First-principles data

Q: What does r2SCAN+rVV10 give for Nb₂VSe₆ [P-1]?
A: The Drude plasma frequency is 0.80 eV, the √⟨v_F²⟩ is 1.55 ×10⁵ m/s, the electrical resistivity times electron MFP is 147 ×10⁻¹⁶ Ω m², the minimum plasma energy ħω_p is 0.31 eV, the highest plasma frequency ω_p in any direction is 1.23 eV and the ρ_0λ along the best axis is 70.3 ×10⁻¹⁶ Ω m².

Q: What does DFT (r2SCAN) give for Ti3CuC [Pm-3m]?
A: The Drude plasma frequency is 2.87 eV, the √⟨v_F²⟩ is 3.18 ×10⁵ m/s and the electrical resistivity times electron MFP is 20.0 ×10⁻¹⁶ Ω m².

Q: What does DFT (r2SCAN) give for Ag₆InBi [Pmm2]?
A: The Drude plasma frequency is 5.64 eV, the √⟨v_F²⟩ is 9.19 ×10⁵ m/s, the electrical resistivity times electron MFP is 15.2 ×10⁻¹⁶ Ω m², the minimum plasma energy ħω_p is 5.10 eV, the highest plasma frequency ω_p in any direction is 6.37 eV and the ρ_0λ along the best axis is 13.0 ×10⁻¹⁶ Ω m².

Q: What does r2SCAN+rVV10 give for Y₂NiTe [R3m]?
A: The Drude plasma frequency is 2.29 eV, the √⟨v_F²⟩ is 4.04 ×10⁵ m/s, the electrical resistivity times electron MFP is 39.6 ×10⁻¹⁶ Ω m², the minimum plasma energy ħω_p is 2.16 eV, the highest plasma frequency ω_p in any direction is 2.35 eV and the ρ_0λ along the best axis is 36.2 ×10⁻¹⁶ Ω m².

Task: estimate the DFT (r2SCAN) result for La₂Ru₃Si₅ [Ibam].
Answer: Drude plasma frequency 1.63 eV, √⟨v_F²⟩ 2.74 ×10⁵ m/s, electrical resistivity times electron MFP 56.1 ×10⁻¹⁶ Ω m², minimum plasma energy ħω_p 1.39 eV, highest plasma frequency ω_p in any direction 2.01 eV and ρ_0λ along the best axis 43.3 ×10⁻¹⁶ Ω m²

Q: What does DFT (r2SCAN) give for MoPd12Ga3 [P4/mmm]?
A: The Drude plasma frequency is 2.93 eV, the √⟨v_F²⟩ is 2.90 ×10⁵ m/s, the electrical resistivity times electron MFP is 18.6 ×10⁻¹⁶ Ω m², the minimum plasma energy ħω_p is 1.89 eV, the highest plasma frequency ω_p in any direction is 3.33 eV and the ρ_0λ along the best axis is 15.1 ×10⁻¹⁶ Ω m².

Q: What does DFT (r2SCAN) give for testibiopalladite (PdSbTe)?
A: The Drude plasma frequency is 3.71 eV, the √⟨v_F²⟩ is 5.47 ×10⁵ m/s and the electrical resistivity times electron MFP is 20.5 ×10⁻¹⁶ Ω m².

Task: estimate the DFT (r2SCAN) result for La4CoRu [P21/c].
Answer: Drude plasma frequency 2.13 eV, √⟨v_F²⟩ 2.90 ×10⁵ m/s, electrical resistivity times electron MFP 33.5 ×10⁻¹⁶ Ω m², minimum plasma energy ħω_p 1.66 eV, highest plasma frequency ω_p in any direction 2.81 eV and ρ_0λ along the best axis 20.2 ×10⁻¹⁶ Ω m²